Computed values

crystal & symmetry & case & experimental value & functional & remark & result \\
\hline
BiSnBS4 & No. 4 & - & - & r2SCAN+rVV10 & - & energy of formation -0.49 eV per atom \\
Sc6Sn2C & No. 225 & (100)-oriented surface, terminated by Sc2Sn2 over Sc4C & - & r²SCAN & - & work function 3.37 eV \\
Co3Al4 & No. 166 & - & - & r²SCAN & - & absorption of a small sphere in water (400 to 700 nm) 14 μm²/μm³; absorption of a small sphere in water (700 to 1350 nm) 7.8 μm²/μm³ \\
rock-salt BaO & Fm-3m & - & bulk modulus 74.06 GPa (298 K, isothermal) & r²SCAN & - & highest mode slope 7.9 cm-1/GPa; highest mode Gruneisen parameter 5.80; least Gruneisen parameter of modes from 50 cm-1 5.8; bulk modulus 76 GPa \\
BaAuSF & No. 67 & H_i center, in the growth that favours it most & - & r2SCAN with HSE06 band edges & - & formation energy with Fermi level in mid gap 2.05 eV \\
Ca3Pt3Zn & No. 63 & - & - & r²SCAN & - & elastic constant (C11) 123 GPa; elastic constant (C12) 56.6 GPa; elastic constant (C13) 58.7 GPa; elastic constant (C22) 108 GPa; elastic constant (C23) 63.2 GPa; elastic constant (C33) 118 GPa \\
Zn3In2Te6 & R3 & at 600 K & - & r2SCAN+rVV10 & - & cubic forces at classical thermal displacements percent of harmonic 29; four phonon percent of heat carrying phonons scattering 18; tunnelling percent of conductivity 7 \\
CaRh2B2 & No. 70 & - & - & r²SCAN & - & shear modulus 57.4 GPa; Young's modulus 154 GPa; Poisson ratio 0.34; density 6.19 g/cm³; hydrostatic bulk modulus 162 GPa; universal anisotropy index 1.2 \\
VMo5 & No. 65 & - & - & PET-OMat-S (machine-learned potential) & without LO-TO splitting & top optical phonon 276 cm⁻¹ \\
Ca2MgCrN4 & Pmn21 & - & - & r²SCAN & - & mean Bader basin volume (Ca) 13.2 Å³; mean Bader basin volume (Mg) 5.7 Å³; mean Bader basin volume (Cr) 7.9 Å³; mean Bader basin volume (N) 18.7 Å³ \\
BaSi & Pnma & - & - & r²SCAN & - & unscreened plasma energy of free electrons 1.55 eV; least unscreened plasma energy over polarisations 1.13 eV; lowest plasmon 10.52 eV; sunlight absorbed by an opaque piece 59 %; daylight through a 10 nm film 37 %; width of hyperbolic range 0.00 eV \\
BeZn3S4 & No. 115 & - & - & r2SCAN+D4 & - & volume 18.0 Å³ per atom \\